First-principles data

HSE06 + spin-orbit coupling run on SnInScF6 (space group P3m1, No. 156), electron transport finished: maximum PF/τ at 300 K = 8.2 ×10¹⁰ W/(m K² s), maximum PF/τ at 600 K = 25 ×10¹⁰ W/(m K² s), maximum PF/τ at 900 K = 40 ×10¹⁰ W/(m K² s)
r²SCAN + spin-orbit coupling run on antifluorite Rb2Se (space group Fm-3m, No. 225), hole transport (remark: The holes are so heavy that they may hop rather than move in bands, which the calculation assumes) finished: maximum PF/τ at 300 K = 12 ×10¹⁰ W/(m K² s), maximum PF/τ at 600 K = 15 ×10¹⁰ W/(m K² s), maximum PF/τ at 900 K = 15 ×10¹⁰ W/(m K² s)
HSE06 + spin-orbit coupling run on Ge7Si9 (space group Pm, No. 6), hole transport finished: maximum power factor divided by relaxation time at 300 K with a Seebeck coefficient magnitude of at least 100 μV/K = 7.8 ×10¹⁰ W/(m K² s)
r²SCAN + spin-orbit coupling run on InMo3Te3 (space group P63/m), holes (remark: The undoped crystal's own electrons and holes change the coefficient by 10 μV/K or more up to 10²⁰ per cm³ at 300 K, up to 10²⁰ at 600 K and up to 10²⁰ at 900 K, and the second set's often at heavier doping and lower temperature too. Those values, of which some even have their sign reversed, hang on the overlap, and on giving electrons and holes the same relaxation time. r2SCAN can close a real gap) finished: maximum PF/τ at 300 K = 3.1 ×10¹⁰ W/(m K² s), maximum PF/τ at 600 K = 0.11 ×10¹⁰ W/(m K² s)
HSE06 + spin-orbit coupling run on Bi10O24Se3 (space group C2, No. 5), hole transport (remark: The holes are so heavy that they may hop rather than move in bands, which the calculation assumes) finished: maximum PF/τ at 300 K = 6.2 ×10¹⁰ W/(m K² s), maximum PF/τ at 600 K = 7.5 ×10¹⁰ W/(m K² s), maximum PF/τ at 900 K = 8.7 ×10¹⁰ W/(m K² s)
r²SCAN + spin-orbit coupling run on C6H5NO7PbS (space group P-1, No. 2), electron transport (remark: The electrons are so heavy that they may hop rather than move in bands, which the calculation assumes) finished: maximum PF/τ at 300 K = 4.1 ×10¹⁰ W/(m K² s), maximum PF/τ at 600 K = 4.2 ×10¹⁰ W/(m K² s), maximum PF/τ at 900 K = 4.0 ×10¹⁰ W/(m K² s)
r²SCAN + spin-orbit coupling run on Sr(BrO3)2·H2O (space group C2/c, No. 15), electron transport finished: maximum PF/τ at 300 K = 14 ×10¹⁰ W/(m K² s), maximum PF/τ at 600 K = 27 ×10¹⁰ W/(m K² s), maximum PF/τ at 900 K = 35 ×10¹⁰ W/(m K² s)
HSE06 + spin-orbit coupling run on NbY3O7 (space group C222_1, No. 20), hole transport finished: maximum power factor divided by relaxation time at 300 K with a Seebeck coefficient magnitude of at least 100 μV/K = 6.2 ×10¹⁰ W/(m K² s)
HSE06 + spin-orbit coupling run on TiPO4F (space group C2/c, No. 15), electron transport finished: maximum PF/τ at 300 K = 13 ×10¹⁰ W/(m K² s), maximum PF/τ at 600 K = 23 ×10¹⁰ W/(m K² s), maximum PF/τ at 900 K = 26 ×10¹⁰ W/(m K² s)
HSE06 + spin-orbit coupling run on Nb2Ba2O7 (space group C2/m, No. 12), electron transport finished: maximum PF/τ at 300 K = 7.7 ×10¹⁰ W/(m K² s), maximum PF/τ at 600 K = 17 ×10¹⁰ W/(m K² s), maximum PF/τ at 900 K = 23 ×10¹⁰ W/(m K² s)
HSE06 + spin-orbit coupling run on NH6InP2O6 (space group P6_3mc, No. 186), electron transport finished: maximum PF/τ at 300 K = 4.4 ×10¹⁰ W/(m K² s), maximum PF/τ at 600 K = 13 ×10¹⁰ W/(m K² s), maximum PF/τ at 900 K = 22 ×10¹⁰ W/(m K² s)
HSE06 + spin-orbit coupling run on BaSeO3 (space group P2_1/m, No. 11), hole transport finished: maximum PF/τ at 300 K = 11 ×10¹⁰ W/(m K² s), maximum PF/τ at 600 K = 22 ×10¹⁰ W/(m K² s), maximum PF/τ at 900 K = 29 ×10¹⁰ W/(m K² s)
r²SCAN + spin-orbit coupling run on RhLaC2 (space group P4_1, No. 76), hole transport (remark: The undoped crystal's own electrons and holes change the coefficient by 10 μV/K or more up to 10²⁰ per cm³ at 300 K, up to 10²⁰ at 600 K and up to 10²¹ at 900 K, and the second set's often at heavier doping and lower temperature too. Those values hang on the gap, and on giving electrons and holes the same relaxation time. r2SCAN can close a real gap. HSE06 gives these bands a gap of 0.19 eV) finished: maximum power factor divided by relaxation time at 600 K with a Seebeck coefficient magnitude of at least 100 μV/K = 19 ×10¹⁰ W/(m K² s)
HSE06 + spin-orbit coupling run on SnPtTe (space group Pca2_1, No. 29), electron transport finished: maximum power factor divided by relaxation time at 300 K with a Seebeck coefficient magnitude of at least 100 μV/K = 3.8 ×10¹⁰ W/(m K² s), maximum power factor divided by relaxation time at 600 K with a Seebeck coefficient magnitude of at least 100 μV/K = 20 ×10¹⁰ W/(m K² s), maximum power factor divided by relaxation time at 900 K with a Seebeck coefficient magnitude of at least 100 μV/K = 46 ×10¹⁰ W/(m K² s)
r²SCAN + spin-orbit coupling run on Zr4Sr3BaO12 (space group Pm, No. 6), hole transport finished: maximum PF/τ at 300 K = 25 ×10¹⁰ W/(m K² s), maximum PF/τ at 600 K = 40 ×10¹⁰ W/(m K² s), maximum PF/τ at 900 K = 46 ×10¹⁰ W/(m K² s)
r²SCAN + spin-orbit coupling run on BaZnB2O5 (space group C2), electrons finished: maximum PF/τ at 300 K = 3.0 ×10¹⁰ W/(m K² s), maximum PF/τ at 600 K = 8.4 ×10¹⁰ W/(m K² s), maximum PF/τ at 900 K = 15 ×10¹⁰ W/(m K² s)
r²SCAN + spin-orbit coupling run on stannite InZn2CuSe4, hole transport (remark: The undoped crystal's own electrons and holes change the coefficient by 10 μV/K or more up to 10¹⁸ per cm³ at 600 K and up to 10¹⁹ at 900 K, and the second set's often at heavier doping and lower temperature too. Those values, of which some even have their sign reversed, hang on the gap, and on giving electrons and holes the same relaxation time. r2SCAN usually makes a gap too narrow. HSE06 gives these bands a gap of 1.37 eV) finished: maximum power factor divided by relaxation time at 300 K with a Seebeck coefficient magnitude of at least 100 μV/K = 13 ×10¹⁰ W/(m K² s)
r²SCAN + spin-orbit coupling run on Sr2TeS (space group R-3m), electrons finished: maximum PF/τ at 300 K = 10 ×10¹⁰ W/(m K² s), maximum PF/τ at 600 K = 28 ×10¹⁰ W/(m K² s), maximum PF/τ at 900 K = 51 ×10¹⁰ W/(m K² s)
HSE06 + spin-orbit coupling run on Zn3WN4 (space group Pmn21), holes finished: maximum power factor divided by relaxation time at 300 K with a Seebeck coefficient magnitude of at least 100 μV/K = 4.5 ×10¹⁰ W/(m K² s)
r²SCAN + spin-orbit coupling run on LiCsBr2 (space group P4/nmm, No. 129), electron transport finished: maximum power factor divided by relaxation time at 300 K with a Seebeck coefficient magnitude of at least 100 μV/K = 2.5 ×10¹⁰ W/(m K² s), maximum power factor divided by relaxation time at 600 K with a Seebeck coefficient magnitude of at least 100 μV/K = 7.0 ×10¹⁰ W/(m K² s), maximum power factor divided by relaxation time at 900 K with a Seebeck coefficient magnitude of at least 100 μV/K = 16 ×10¹⁰ W/(m K² s)
r²SCAN + spin-orbit coupling run on CdCu2SiTe2Se2 (space group Fmm2, No. 42), electron transport (remark: The undoped crystal's own electrons and holes change the coefficient by 10 μV/K or more up to 10¹⁹ per cm³ at 900 K, and the second set's often at heavier doping and lower temperature too. Those values hang on the gap, and on giving electrons and holes the same relaxation time. r2SCAN usually makes a gap too narrow. HSE06 gives these bands a gap of 1.08 eV) finished: maximum PF/τ at 300 K = 3.1 ×10¹⁰ W/(m K² s), maximum PF/τ at 600 K = 9.1 ×10¹⁰ W/(m K² s), maximum PF/τ at 900 K = 18 ×10¹⁰ W/(m K² s)
r²SCAN + spin-orbit coupling run on Cu2CsICl2 (space group P2_1/m, No. 11), electron transport finished: maximum PF/τ at 300 K = 2.6 ×10¹⁰ W/(m K² s), maximum PF/τ at 600 K = 6.8 ×10¹⁰ W/(m K² s), maximum PF/τ at 900 K = 11 ×10¹⁰ W/(m K² s)
r²SCAN + spin-orbit coupling run on LuAlO3 (space group I4/mcm), holes finished: maximum PF/τ at 300 K = 35 ×10¹⁰ W/(m K² s), maximum PF/τ at 600 K = 63 ×10¹⁰ W/(m K² s), maximum PF/τ at 900 K = 74 ×10¹⁰ W/(m K² s)
r²SCAN + spin-orbit coupling run on GaNaGe2O6 clinopyroxene, electron transport finished: maximum PF/τ at 300 K = 2.4 ×10¹⁰ W/(m K² s), maximum PF/τ at 600 K = 6.7 ×10¹⁰ W/(m K² s), maximum PF/τ at 900 K = 12 ×10¹⁰ W/(m K² s)